{"formula": "K8CaPo6", "sg": "I-42m", "xc": "r2SCAN+rVV10", "free-carrier plasma frequency [eV]": 1.99, "rms Fermi velocity ⟨v_F²⟩^(1/2) [×10⁵ m/s]": 3.60, "ρ·λ [×10⁻¹⁶ Ω m²]": 126, "lowest free-carrier plasma energy [eV]": 0.23, "largest principal plasma frequency [eV]": 3.42, "product of resistivity and electron mean free path along the most favourable axis [×10⁻¹⁶ Ω m²]": 50.0}
{"formula": "Zn₃Rh₄V", "sg": "Pmmm, No. 47", "xc": "r²SCAN", "free-carrier plasma frequency [eV]": 3.49, "rms Fermi velocity ⟨v_F²⟩^(1/2) [×10⁵ m/s]": 3.63, "ρ·λ [×10⁻¹⁶ Ω m²]": 16.4, "lowest free-carrier plasma energy [eV]": 2.73, "largest principal plasma frequency [eV]": 4.05, "product of resistivity and electron mean free path along the most favourable axis [×10⁻¹⁶ Ω m²]": 12.9}
{"formula": "RuMg₂LaBa", "sg": "P4/mmm, No. 123", "xc": "r²SCAN", "free-carrier plasma frequency [eV]": 4.20, "rms Fermi velocity ⟨v_F²⟩^(1/2) [×10⁵ m/s]": 5.12, "ρ·λ [×10⁻¹⁶ Ω m²]": 15.0, "lowest free-carrier plasma energy [eV]": 3.65, "largest principal plasma frequency [eV]": 5.13, "product of resistivity and electron mean free path along the most favourable axis [×10⁻¹⁶ Ω m²]": 10.4}
{"formula": "Hf3VFe8", "sg": "R3m", "xc": "r²SCAN", "free-carrier plasma frequency [eV]": 3.28, "rms Fermi velocity ⟨v_F²⟩^(1/2) [×10⁵ m/s]": 2.97, "ρ·λ [×10⁻¹⁶ Ω m²]": 16.0, "lowest free-carrier plasma energy [eV]": 3.10, "largest principal plasma frequency [eV]": 3.36, "product of resistivity and electron mean free path along the most favourable axis [×10⁻¹⁶ Ω m²]": 14.6}
{"formula": "Ti3Ni2Ru", "sg": "P4/mmm", "xc": "r²SCAN", "free-carrier plasma frequency [eV]": 3.69, "rms Fermi velocity ⟨v_F²⟩^(1/2) [×10⁵ m/s]": 2.91, "ρ·λ [×10⁻¹⁶ Ω m²]": 11.7, "lowest free-carrier plasma energy [eV]": 2.48, "largest principal plasma frequency [eV]": 4.17, "product of resistivity and electron mean free path along the most favourable axis [×10⁻¹⁶ Ω m²]": 8.80}
{"formula": "YTi3", "sg": "P63/mmc", "xc": "r²SCAN", "free-carrier plasma frequency [eV]": 2.16, "rms Fermi velocity ⟨v_F²⟩^(1/2) [×10⁵ m/s]": 2.01, "ρ·λ [×10⁻¹⁶ Ω m²]": 23.1, "lowest free-carrier plasma energy [eV]": 1.96, "largest principal plasma frequency [eV]": 2.25, "product of resistivity and electron mean free path along the most favourable axis [×10⁻¹⁶ Ω m²]": 21.9}
{"formula": "Co₃V", "sg": "P6₃/mmc, No. 194", "xc": "r²SCAN", "free-carrier plasma frequency [eV]": 2.80, "rms Fermi velocity ⟨v_F²⟩^(1/2) [×10⁵ m/s]": 2.12, "ρ·λ [×10⁻¹⁶ Ω m²]": 17.2, "lowest free-carrier plasma energy [eV]": 2.43, "largest principal plasma frequency [eV]": 2.96, "product of resistivity and electron mean free path along the most favourable axis [×10⁻¹⁶ Ω m²]": 16.9}
{"formula": "Ga₄RuNi₃", "sg": "P4/mmm, No. 123", "xc": "r²SCAN", "free-carrier plasma frequency [eV]": 5.33, "rms Fermi velocity ⟨v_F²⟩^(1/2) [×10⁵ m/s]": 6.12, "ρ·λ [×10⁻¹⁶ Ω m²]": 11.2, "lowest free-carrier plasma energy [eV]": 3.44, "largest principal plasma frequency [eV]": 6.05, "product of resistivity and electron mean free path along the most favourable axis [×10⁻¹⁶ Ω m²]": 8.53}
{"formula": "AlZrMg₂", "sg": "P4/mmm, No. 123", "xc": "r²SCAN", "free-carrier plasma frequency [eV]": 4.36, "rms Fermi velocity ⟨v_F²⟩^(1/2) [×10⁵ m/s]": 5.99, "ρ·λ [×10⁻¹⁶ Ω m²]": 16.6, "lowest free-carrier plasma energy [eV]": 3.64, "largest principal plasma frequency [eV]": 4.68, "product of resistivity and electron mean free path along the most favourable axis [×10⁻¹⁶ Ω m²]": 14.5}
{"formula": "Ca3Ag2Si4", "sg": "C2/m", "xc": "r²SCAN", "free-carrier plasma frequency [eV]": 3.39, "rms Fermi velocity ⟨v_F²⟩^(1/2) [×10⁵ m/s]": 4.99, "ρ·λ [×10⁻¹⁶ Ω m²]": 23.2, "lowest free-carrier plasma energy [eV]": 2.10, "largest principal plasma frequency [eV]": 4.58, "product of resistivity and electron mean free path along the most favourable axis [×10⁻¹⁶ Ω m²]": 13.7}
{"formula": "SnCoZr", "sg": "P6̄2m, No. 189", "xc": "r²SCAN", "free-carrier plasma frequency [eV]": 1.77, "rms Fermi velocity ⟨v_F²⟩^(1/2) [×10⁵ m/s]": 3.16, "ρ·λ [×10⁻¹⁶ Ω m²]": 51.7, "lowest free-carrier plasma energy [eV]": 0.87, "largest principal plasma frequency [eV]": 2.81, "product of resistivity and electron mean free path along the most favourable axis [×10⁻¹⁶ Ω m²]": 20.8}
{"formula": "La₄SrSe₅", "sg": "I4/mmm, No. 139", "xc": "r2SCAN+rVV10", "free-carrier plasma frequency [eV]": 4.30, "rms Fermi velocity ⟨v_F²⟩^(1/2) [×10⁵ m/s]": 6.30, "ρ·λ [×10⁻¹⁶ Ω m²]": 17.7, "lowest free-carrier plasma energy [eV]": 3.23, "largest principal plasma frequency [eV]": 4.75, "product of resistivity and electron mean free path along the most favourable axis [×10⁻¹⁶ Ω m²]": 14.7}
{"formula": "Sc₂Ag₅Cl₁₂", "sg": "C2/m, No. 12", "xc": "r2SCAN+rVV10", "free-carrier plasma frequency [eV]": 1.35, "rms Fermi velocity ⟨v_F²⟩^(1/2) [×10⁵ m/s]": 4.34, "ρ·λ [×10⁻¹⁶ Ω m²]": 117, "lowest free-carrier plasma energy [eV]": 0.12, "largest principal plasma frequency [eV]": 2.32, "product of resistivity and electron mean free path along the most favourable axis [×10⁻¹⁶ Ω m²]": 39.5}
{"formula": "CeSiI", "sg": "P3̄m1, No. 164", "xc": "r2SCAN+rVV10", "free-carrier plasma frequency [eV]": 2.56, "rms Fermi velocity ⟨v_F²⟩^(1/2) [×10⁵ m/s]": 4.36, "ρ·λ [×10⁻¹⁶ Ω m²]": 35.3, "lowest free-carrier plasma energy [eV]": 0.28, "largest principal plasma frequency [eV]": 3.13, "product of resistivity and electron mean free path along the most favourable axis [×10⁻¹⁶ Ω m²]": 23.7}
{"formula": "Ni₉NbSi₂", "sg": "P4/mmm, No. 123", "xc": "r²SCAN", "free-carrier plasma frequency [eV]": 2.19, "rms Fermi velocity ⟨v_F²⟩^(1/2) [×10⁵ m/s]": 2.43, "ρ·λ [×10⁻¹⁶ Ω m²]": 26.5, "lowest free-carrier plasma energy [eV]": 1.12, "largest principal plasma frequency [eV]": 2.56, "product of resistivity and electron mean free path along the most favourable axis [×10⁻¹⁶ Ω m²]": 19.8}
{"formula": "Zn₂Pd₈Si", "sg": "Immm, No. 71", "xc": "r²SCAN", "free-carrier plasma frequency [eV]": 4.41, "rms Fermi velocity ⟨v_F²⟩^(1/2) [×10⁵ m/s]": 6.21, "ρ·λ [×10⁻¹⁶ Ω m²]": 16.6, "lowest free-carrier plasma energy [eV]": 3.95, "largest principal plasma frequency [eV]": 4.76, "product of resistivity and electron mean free path along the most favourable axis [×10⁻¹⁶ Ω m²]": 14.9}